a dielectric-dependent hybrid+SOC predicts that a β-Ga1.25Al0.75O3/β-In0.5Al1.5O3 heterostructure on β-Ga2O3(−201) has a CBO (β-In0.5Al1.5O3 − β-Ga1.25Al0.75O3) of 0.417 eV, a theoretical bandgap of β-Ga1.25Al0.75O3 of 5.73 eV and a theoretical bandgap of β-In0.5Al1.5O3 of 6.11 eV.
HSE06+SOC gives a Hg0.0625Zn0.9375Se0.75Te0.25/Mg0.9375Hg0.0625S heterostructure on GaAs(001) a CBO (Mg0.9375Hg0.0625S − Hg0.0625Zn0.9375Se0.75Te0.25) of 0.233 eV, a VBO (Hg0.0625Zn0.9375Se0.75Te0.25 − Mg0.9375Hg0.0625S) of 1.838 eV, a theoretical bandgap of Hg0.0625Zn0.9375Se0.75Te0.25 of 1.737 eV and a theoretical bandgap of Mg0.9375Hg0.0625S of 3.809 eV.
HSE06+SOC gives a Ga0.8125Al0.1875P/Ga0.625Al0.375P heterostructure on GaP(001) a CBO (Ga0.625Al0.375P − Ga0.8125Al0.1875P) of -0.122 eV, a VBO (Ga0.8125Al0.1875P − Ga0.625Al0.375P) of 0.105 eV, a theoretical bandgap of Ga0.8125Al0.1875P of 2.233 eV and a theoretical bandgap of Ga0.625Al0.375P of 2.215 eV.
a dielectric-dependent hybrid+SOC gives a NaSb0.75Nb0.25O3/K0.5Na0.5Nb0.5Sb0.5O3 heterostructure on SrTiO3(001) (remark: this method failed a lab check: barrier for electrons) a CBO (K0.5Na0.5Nb0.5Sb0.5O3 − NaSb0.75Nb0.25O3) of 0.746 eV.
HSE06+SOC predicts that a Cd0.5625Zn0.4375Se/Mg0.375Cd0.625S heterostructure on Zn0.625Cd0.375Se(001) has a CBO (Mg0.375Cd0.625S − Cd0.5625Zn0.4375Se) of 0.283 eV, a VBO (Cd0.5625Zn0.4375Se − Mg0.375Cd0.625S) of 0.867 eV, a theoretical bandgap of Cd0.5625Zn0.4375Se of 1.67 eV and a theoretical bandgap of Mg0.375Cd0.625S of 2.82 eV.
HSE06+SOC gives an InSb0.5625As0.4375/AlSb heterostructure on InSb0.5625As0.4375(001) (remark: a layer has next to no gap) a CBO (AlSb − InSb0.5625As0.4375) of 1.048 eV, a VBO (InSb0.5625As0.4375 − AlSb) of 0.146 eV, a theoretical bandgap of InSb0.5625As0.4375 of 0.014 eV and a theoretical bandgap of AlSb of 1.209 eV.
HSE06+SOC predicts that a GaP0.4375As0.5625/GaP0.25As0.75 heterostructure on GaAs(110) has a CBO (GaP0.25As0.75 − GaP0.4375As0.5625) of -0.057 eV, a VBO (GaP0.4375As0.5625 − GaP0.25As0.75) of -0.066 eV, a theoretical bandgap of GaP0.4375As0.5625 of 1.591 eV and a theoretical bandgap of GaP0.25As0.75 of 1.468 eV.
HSE06+SOC gives In0.25Ga0.75N/Al0.5625Ga0.4375N on GaN(10−10) a CBO (Al0.5625Ga0.4375N − In0.25Ga0.75N) of 1.14 eV, a theoretical bandgap of In0.25Ga0.75N of 2.43 eV and a theoretical bandgap of Al0.5625Ga0.4375N of 4.12 eV.
a dielectric-dependent hybrid+SOC gives a β-Al1.25In0.25Ga0.5O3/β-Ga1.25Al0.75O3 heterostructure on β-Ga2O3(−201) a CBO (β-Ga1.25Al0.75O3 − β-Al1.25In0.25Ga0.5O3) of -0.205 eV, a theoretical bandgap of β-Al1.25In0.25Ga0.5O3 of 5.958 eV and a theoretical bandgap of β-Ga1.25Al0.75O3 of 5.731 eV.
a dielectric-dependent hybrid+SOC predicts that a KNbO3/PbHf0.75Zr0.25O3 heterostructure on KNbO3(001) (remark: this method failed a lab check: barrier for electrons) has a CBO (PbHf0.75Zr0.25O3 − KNbO3) of 0.764 eV.
HSE06+SOC predicts that In0.5Al0.5Sb/In0.375Al0.625Sb on In0.375Al0.625Sb(110) has a CBO (In0.375Al0.625Sb − In0.5Al0.5Sb) of 0.106 eV, a VBO (In0.5Al0.5Sb − In0.375Al0.625Sb) of 0.083 eV, a theoretical bandgap of In0.5Al0.5Sb of 1.036 eV and a theoretical bandgap of In0.375Al0.625Sb of 1.226 eV.
a dielectric-dependent hybrid+SOC predicts that an AgNbO3/PbGe0.25Hf0.75O3 heterostructure on PbGe0.25Hf0.75O3(001) (remark: this method failed a lab check: barrier for electrons) has a CBO (PbGe0.25Hf0.75O3 − AgNbO3) of 0.948 eV.